Simulation summary

According to r²SCAN+rVV10, Bi3SbS6 (P21/m, monoclinic) has an elastic constant (C44) of 2.1 GPa, an elastic constant (C55) of 18.2 GPa, an elastic constant (C66) of 23.7 GPa, an elastic constant (C15) of 5.8 GPa, an elastic constant (C25) of 4.5 GPa and an elastic constant (C35) of -3.3 GPa.
According to r²SCAN+U+rVV10, CoC2O4·4H2O (P-1, triclinic) has an elastic constant (C45) of 7.7 GPa, an elastic constant (C46) of 13.3 GPa and an elastic constant (C56) of 2.9 GPa.
According to DFT (r2SCAN), MgBeSe2 (I-42d, tetragonal) has an elastic constant (C11) of 96.6 GPa, an elastic constant (C12) of 47.8 GPa, an elastic constant (C13) of 50.2 GPa, an elastic constant (C33) of 76.5 GPa, an elastic constant (C44) of 42.2 GPa and an elastic constant (C66) of 36.2 GPa.
According to r²SCAN+rVV10, CuInTeS (Cc, monoclinic) has an elastic constant (C11) of 98.7 GPa, an elastic constant (C12) of 35.2 GPa, an elastic constant (C13) of 54.1 GPa, an elastic constant (C22) of 98.4 GPa, an elastic constant (C23) of 53.5 GPa and an elastic constant (C33) of 82.8 GPa.
According to DFT (r2SCAN), Ni12Al3Si (P4/mmm, tetragonal) has an elastic constant (C11) of 290 GPa, an elastic constant (C12) of 172 GPa, an elastic constant (C13) of 170 GPa, an elastic constant (C33) of 291 GPa, an elastic constant (C44) of 152 GPa and an elastic constant (C66) of 151 GPa.
At the r²SCAN+rVV10 and r²SCAN level, AsSeS (P21) shows an elastic constant (C44) of 7.6 GPa, an elastic constant (C55) of 2.4 GPa, an elastic constant (C66) of 4.9 GPa, an elastic constant (C15) of 2.3 GPa, an elastic constant (C25) of 0.2 GPa and an elastic constant (C35) of 0.8 GPa.
At the r²SCAN+rVV10 level, Sr2CaIn2Bi4 (C2/m, monoclinic) shows an elastic constant (C44) of 17.8 GPa, an elastic constant (C55) of 14.3 GPa, an elastic constant (C66) of 18.5 GPa, an elastic constant (C15) of 3.6 GPa, an elastic constant (C25) of -1.9 GPa and an elastic constant (C35) of -2.7 GPa.
At the r²SCAN+U level, CrHfTaO6 (P42nm, tetragonal) shows an elastic constant (C11) of 294 GPa, an elastic constant (C12) of 203 GPa, an elastic constant (C13) of 157 GPa, an elastic constant (C33) of 472 GPa, an elastic constant (C44) of 112 GPa and an elastic constant (C66) of 224 GPa.
According to DFT (r2SCAN), AgInGeO4 (I-4, tetragonal) has an elastic constant (C11) of 97.3 GPa, an elastic constant (C12) of 65.5 GPa, an elastic constant (C13) of 58.1 GPa, an elastic constant (C33) of 56.9 GPa, an elastic constant (C44) of 15.0 GPa and an elastic constant (C66) of 16.9 GPa.
At the DFT (r2SCAN) level, Y3RhIr2In2Sn (Amm2, orthorhombic) shows an elastic constant (C44) of 25.8 GPa, an elastic constant (C55) of 55.2 GPa and an elastic constant (C66) of 55.3 GPa.
According to DFT (r2SCAN), Ca3Pt7Au2 (R-3m, rhombohedral) has an elastic constant (C11) of 236 GPa, an elastic constant (C12) of 114 GPa, an elastic constant (C13) of 99.0 GPa, an elastic constant (C33) of 263 GPa, an elastic constant (C44) of 39.0 GPa and an elastic constant (C14) of 7.5 GPa.
At the DFT (r2SCAN) level, SrRu2IrGa4 (R-3m) shows an elastic constant (C11) of 230 GPa, an elastic constant (C12) of 97.8 GPa, an elastic constant (C13) of 52.8 GPa, an elastic constant (C33) of 136 GPa, an elastic constant (C44) of 51.9 GPa and an elastic constant (C14) of -23.8 GPa.
According to DFT (r2SCAN), MgRh6SiP3 (P-6m2) has an elastic constant (C11) of 355 GPa, an elastic constant (C12) of 150 GPa, an elastic constant (C13) of 182 GPa, an elastic constant (C33) of 267 GPa and an elastic constant (C44) of 56.6 GPa.
According to r²SCAN+rVV10, Y4P3 (R-3m) has an elastic constant (C11) of 137 GPa, an elastic constant (C12) of 44.5 GPa, an elastic constant (C13) of 40.4 GPa, an elastic constant (C33) of 108 GPa, an elastic constant (C44) of 41.7 GPa and an elastic constant (C14) of -2.6 GPa.
According to DFT (r2SCAN), LiCaAlN2 (P21/c, monoclinic) has an elastic constant (C11) of 250 GPa, an elastic constant (C12) of 66.9 GPa, an elastic constant (C13) of 54.1 GPa, an elastic constant (C22) of 224 GPa, an elastic constant (C23) of 52.7 GPa and an elastic constant (C33) of 244 GPa.
According to r²SCAN+rVV10, NiGeS3 (C2/m, monoclinic) has an elastic constant (C46) of 3.0 GPa.